orthorhombic MgSiN₂ [Pna2₁], +1.5% isotropic strain within the (100) plane by r2SCAN → lowest optical phonon frequency at Γ (imaginary shown as negative) 220.8 1/cm, average ε∞ 4.110, static refractive index n(0) averaged over directions 2.027
Rb₂LiInF₆ (rubidium lithium indium fluoride) [Fm-3m] by r2SCAN → lowest optical phonon frequency at Γ (imaginary shown as negative) 98.68 1/cm
ZrTeHBr [R3m] by rev-vdW-DF2 → lowest optical phonon frequency at Γ (imaginary shown as negative) 106.2 1/cm
Ag-Rh-Pd-Zn compound AgRhPdZn [F-43m] by HSE06 → lowest optical phonon frequency at Γ (imaginary shown as negative) 141.4 1/cm
Ca₃BiBrCl₂ [P4/mmm] by GAM → lowest optical phonon frequency at Γ (imaginary shown as negative) -92.35 1/cm, average ε∞ 4.955, static refractive index n(0) averaged over directions 2.226, optical birefringence (extraordinary minus ordinary) -0.067
In₂Al₂PAs₃ [P3m1] by PBEsol → lowest optical phonon frequency at Γ (imaginary shown as negative) 35.61 1/cm, average lattice thermal conductivity at 300 K 12.42 W/m-K, lattice thermal conductivity κ⊥ (normal to c) at 300 K 14.60 W/m-K, lattice thermal conductivity parallel to c (300 K) 8.051 W/m-K, average κL at 300 K (isotopically pure) 12.43 W/m-K
Hf-Pt-Ga compound HfPt₂Ga [P6₃/mmc], fixed TiPt₂Ga cell by PBEsol → lowest optical phonon frequency at Γ (imaginary shown as negative) 69.28 1/cm
La₂S₃ (lanthanum sulfide) [P-3m1] by r²SCAN+D3(BJ) → lowest optical phonon frequency at Γ (imaginary shown as negative) 79.81 1/cm, average ε∞ 6.293, static refractive index n(0) averaged over directions 2.509, optical birefringence (extraordinary minus ordinary) -0.036; vs measured: La2S3 (phase not stated): refractive index = 2.85 (at 589 nm); La2S3 (γ, Th3P4-defect structure, I-43d): electronic permittivity = 7
ZrHfSe₄ (zirconium hafnium selenide) [C2/m] by r²SCAN+rVV10 → lowest optical phonon frequency at Γ (imaginary shown as negative) 59.71 1/cm
AgF₂H [P6₃/mmc] by PBEsol → lowest optical phonon frequency at Γ (imaginary shown as negative) 24.17 1/cm, average ε∞ 2.481, static refractive index n(0) averaged over directions 1.575, optical birefringence (extraordinary minus ordinary) 0.019
WAlO₄ (tungsten aluminum oxide) [Cmmm], -1.5% uniaxial strain parallel to [001] by HSE06 → lowest optical phonon frequency at Γ (imaginary shown as negative) 164.9 1/cm
V4ZnCuC2 [P-6m2] by PBEsol → lowest optical phonon frequency at Γ (imaginary shown as negative) 76.57 1/cm, phonon-limited basal-plane resistivity at 300 K 50.73 μΩ cm, phonon-induced electrical resistivity in the c direction at 300 K 49.88 μΩ cm, electron-phonon coupling parameter 0.494, mean free path of electrons at 300 K 3.223 nm